Calculated properties

Within PET-MAD-S 1.6 (machine-learned potential), NbTiSi4 (#22) is found to have a volume of the conventional unit cell of 341.0 Å³ and a number of formula units Z of 4.